DFT results

MgCN2 (R-3m) | BSE on r2SCAN | C K-edge XLD: 21.80 Mb | BSE core-exciton binding energy of the first C K-edge peak: 4.2 eV